{"formula": "RbBa2La5Cu10Au2", "sg": "R-3m, rhombohedral", "xc": "r2SCAN", "cell volume V (hexagonal axes, 60 atoms) [Å³]": 1616}
{"formula": "Hf-Ru-Sn compound Hf4Ru5Sn", "sg": "P4/mmm, tetragonal", "xc": "r2SCAN", "cell volume V [Å³]": 167.5, "number of atoms in the cell": 10}
{"formula": "B2 NiMn", "xc": "LDA", "cell volume V (2 atoms) [Å³]": 22.62}
{"formula": "Na-Cu compound NaCu2", "sg": "Fd-3m, cubic", "xc": "r2SCAN", "cell volume V (24 atoms) [Å³]": 364.3, "volume per atom [Å³]": 15.18}
{"formula": "MgLuNO", "sg": "P4/mmm, tetragonal", "xc": "SevenNet-l3i5 (machine-learned potential)", "cell volume V [Å³]": 47.97, "number of atoms in the cell": 4}
{"formula": "hafnium aluminum silicide HfAl2Si", "sg": "I-4m2, tetragonal", "xc": "TPSS", "cell volume V (Z = 2) [Å³]": 128.5}
{"formula": "Cu-In-Sn compound Cu2InSn", "sg": "Pmmn, orthorhombic", "xc": "SevenNet-0 (machine-learned potential)", "cell volume V [Å³]": 153.9, "number of atoms in the cell": 8, "volume per atom [Å³]": 19.24}
{"formula": "In2GaAs2Sb", "sg": "Imm2, orthorhombic", "xc": "r2SCAN", "cell volume V (Z = 2) [Å³]": 342.5, "volume per atom [Å³]": 28.54}